hexagonal Fe<sub>3</sub>GaC<sub>2</sub> (P6<sub>3</sub>/mmc, No. 194) / AM05 (remark: another spin order may be lower) / net magnetic moment: 2.26 μB/formula unit
rhombohedral Zr<sub>2</sub>Pb<sub>2</sub>AsS<sub>2</sub> (R-3m, No. 166) / r2SCAN+rVV10 / net magnetic moment: 0.00 μB/formula unit
tetragonal AgCu<sub>2</sub>VSe<sub>4</sub> (P-42m, No. 111) / DFT (r2SCAN) / net magnetic moment: 0.00 μB/formula unit
tetragonal SrMnNiAs<sub>2</sub> (I-4m2, No. 119) / PBEsol+SOC / net magnetic moment: 2.90 μB/formula unit